SrAc<sub>2</sub>MoO<sub>6</sub> [P2<sub>1</sub>/c], element: Sr by harmonic phonons (r2SCAN+U, with PBEsol+U's Born charges) => lowest optical phonon frequency at Γ from r2SCAN+U (negative if imaginary) 62 cm⁻¹, r2SCAN+U wavenumber of the highest optical mode at Γ excluding the non-analytical term 654 cm⁻¹, minimum phonon frequency over cell-doubling q-points calculated with r2SCAN+U (negative values indicate imaginary modes) 26 cm⁻¹, r2SCAN+U most negative phonon frequency (0 if no imaginary modes) 0 cm⁻¹, maximum phonon frequency ω<sub>max</sub> calculated with r²SCAN+U 655 cm⁻¹, mean phonon wavenumber at the r²SCAN+U level 273 cm⁻¹